## NbV₃Ga₂ (No. 12)
DFT-r2SCAN results
electrons per atom (filled shells, Ga 4p): 2.4
band centre from the Fermi level (filled shells, Ga 4p): -3.02 eV

## ScMgRh2 (P4/mmm)
DFT-r2SCAN results
field gradient's asymmetry (Rh): 0.00

## SrCu2Si (R-3m)
DFT-r2SCAN results
absorption of a small sphere in water (400 to 700 nm): 28 μm²/μm³
absorption of a small sphere in water (700 to 1350 nm): 5.5 μm²/μm³

## YZrLi₂ (No. 225)
DFT-HSE06 results
elastic constant C44: 33.93 GPa
Poisson's ratio (Hill average): 0.246
longitudinal speed of sound in a polycrystal: 4.669 km/s
transverse speed of sound in a polycrystal: 2.709 km/s
elastic Debye temperature: 318.6 K

## YClBr2 (C2/m), sheet, 1 layer
r2SCAN+D3(BJ) results
cleavage energy: 0.1 J/m²

## Ag₂GaSnSe₄ (No. 82)
r2SCAN+rVV10 results
net magnetic moment: 0.1 μB per atom

## beta-Ga₂O₃, substitutional Zn impurity at the Ga site neighboring a substitutional Zn impurity at the Ga site
DFT-HSE06 results
remark: the host may rearrange around Zn_Ga–Zn_Ga(+1)
transition level above valence band (+1/0): 1.00 eV
transition level below conduction band (+1/0): 3.19 eV

## AlₓGa₁₋ₓN (x = 0.1875)/AlₓGa₁₋ₓN (x = 0.0625) heterostructure, strained to Al₀.₁₈₇₅Ga₀.₈₁₂₅N (10−10)
HSE06 with spin–orbit coupling results
electron barrier from the first layer into the second: -0.128 eV
calculated first layer's gap: 3.62 eV
calculated second layer's gap: 3.41 eV

## K2AuAsS4 (P21/m)
r2SCAN+rVV10 and r2SCAN results
strongest infrared line: 384 cm-1
strongest infrared line's intensity: 346 km/mol
total infrared intensity: 1481 km/mol
highest polar longitudinal frequency: 469 cm-1

## Fe₀.₆₁B₀.₂Hf₀.₁₉ amorphous alloy
DFT-r2SCAN results
remark: a learned potential made the glass
density: 9.500 g/cm³
formation energy: -0.060 eV/atom

## VTe4 (P4/mcc)
DFT-r2SCAN results
density: 6.447 g/cm³
mean distance to the nearest neighbour: 2.809 Å
lattice constant a: 6.503 Å
lattice constant c: 6.839 Å
mean distance from the V site to its 8 nearest neighbours: 2.809 Å

## C5H10N2S5 (P-1)
DFT-HSE06 results
calculated band gap: 4.1 eV